DFT results

* AgAl₄ in R-3m: EAM (force field) unit cell volume (hexagonal axes, Z = 3) 249.4 Å³
* Ti₄Al₃ in P6/mmm: rMS-RPBEl unit cell volume (7 atoms) 115.6 Å³
* 87R-SiC: PBEsol unit cell volume (hexagonal axes) 1798 Å³, number of atoms in the cell 174
* Zr₂N₂O in I4/mmm: r²SCAN unit cell volume 178.2 Å³, number of formula units Z 2
* CuPt-ordered Ga₂AsSb: PET-OMat-S (machine-learned potential) unit cell volume (hexagonal axes) 323.0 Å³, number of formula units Z 3, volume per atom 26.91 Å³
* Bi₂Sn₃Te₆ in R-3m: r2SCAN+rVV10 unit cell volume (hexagonal axes) 1096 Å³, number of formula units Z 3
* GaAl₂BN₄ in Pm: PET-MAD-S 1.6 (machine-learned potential) unit cell volume 75.23 Å³, number of formula units Z 1
* L12 Pd3Au in Pm-3m: r²SCAN unit cell volume 62.28 Å³, number of atoms in the cell 4